Simulation summary

r2SCAN+rVV10 run on amorphous Si₀.₅₃Al₀.₄₇O₀.₉₄N₀.₅₅ (remark: a learned potential made the glass; this method failed its lab check; its conductivities tend to be low) finished: κAF(100 K) = 0.491 W m⁻¹ K⁻¹, κAF(150 K) = 0.771 W m⁻¹ K⁻¹, κAF(200 K) = 0.984 W m⁻¹ K⁻¹, κAF(250 K) = 1.14 W m⁻¹ K⁻¹, κAF(400 K) = 1.41 W m⁻¹ K⁻¹, κAF(500 K) = 1.51 W m⁻¹ K⁻¹
TASK run on SbO2F (Cc) finished: calculated energy difference ΔEg between the smallest direct and fundamental band gaps in TASK = 0.06 eV
r2SCAN+SOC run on LaZnSi (P6̄m2), (112̄0) facet, 16.7 Å film finished: electron work function = 3.45 eV
r²SCAN run on Hf₃Zn₃C (Fd3̄m) finished: mean Hf on-site force constant = 181 N/m, mean Zn on-site force constant = 101 N/m, mean C on-site force constant = 211 N/m
HISS+SOC run on Ba₂Sr₃Ca₄ (C2/m), (100) facet, 8.3 Å film (remark: doubtful: it includes the strain energy of another functional's geometry) finished: γ_surf = 0.44 J/m^2
r²SCAN run on amorphous Ni₆₅Hf₁₆N₁₀Co₉ (remark: a learned potential made the glass; this method failed its lab check) finished: κ_lat at T = 300 K = 0.68 W m⁻¹ K⁻¹
r²SCAN run on Ca₂InSn (P4/mmm) finished: ε′(633 nm) = -11, dielectric loss factor ε″ at 633 nm wavelength = 9.8
r²SCAN run on Mg₂ZrRh₃ (P3̄m1) finished: bulk elastic modulus = 150 GPa